compound; space group; theory; result
F3NO3S; P1; r²SCAN+D4; unit cell volume (Z = 1) 110.2 Å³
O8Pd2PtZn2; C2/m; WC; "cell volume 295.6 Å³; number of formula units Z 2"